First-principles data

We ran r2SCAN meta-GGA on RhNiSi3Ge [Pm] and found that its volume of the unit cell (Z = 2) is 174.1 Å³ and its volume per atom is 14.51 Å³.

When Sr2HfZrO6 [Fm-3m] is calculated with DFT (PBE), the unit-cell volume is 576.5 Å³ and the number of formula units Z is 4.